DFT results

AlGaInN3 (P3m1, #156), (11-20)-plane biaxial strain: -3%, cell clamped out of plane / SCAN+rVV10 / strain-induced change in total energy: 34.17 meV per atom / average in-plane normal stress (+ tensile, − compressive): -15.08 GPa
cyclododecasulfur (sulphur), biaxial ε∥ = +0.8%, (010) plane / r²SCAN+D3(BJ) / strain-induced change in total energy: 0.031 meV per atom / average in-plane normal stress (+ tensile, − compressive): 0.166 GPa
Pt2TiZrSi2 (P-4m2, #115), biaxial ε∥ = -2.4%, (100) plane / r2SCAN / strain-induced change in total energy: 20.72 meV per atom / average in-plane normal stress (+ tensile, − compressive): -8.009 GPa
cubic double perovskite barium zinc tungstate, biaxial ε∥ = +3.6%, (110) plane / BLYP / strain-induced change in total energy: 23.39 meV per atom / average in-plane normal stress (+ tensile, − compressive): 6.735 GPa
Cu4Ag3Pt (Pmm2, #25), biaxial ε∥ = +1.5%, (010) plane / SevenNet-0 (machine-learned potential) / strain-induced change in total energy: 1.952 meV per atom / average in-plane normal stress (+ tensile, − compressive): 1.355 GPa
Al2GaScN4 (P-42m, #111), (001)-plane biaxial strain: +1.5%, cell clamped out of plane / SCAN+rVV10 / strain-induced change in total energy: 6.486 meV per atom / average in-plane normal stress (+ tensile, − compressive): 5.636 GPa